Ta2Nb2C3Si [R3m] | PET-OMAD-S (machine-learned potential) | unit-cell volume (hexagonal axes, 24 atoms) 298.4 Å³ | volume per atom 12.43 Å³
monoclinic CrP2O7 [No. 14] | r²SCAN+U | unit cell volume (40 atoms) 488.0 Å³ | volume per atom 12.20 Å³
L21 Ru2NbGa | r2SCAN meta-GGA | unit-cell volume (Z = 4) 233.4 Å³
orthorhombic MoWRu4Ni4 [No. 38] | MACE-MPA-0 (machine-learned potential) | volume of the conventional unit cell 265.5 Å³ | number of formula units Z 2 | volume per atom 13.27 Å³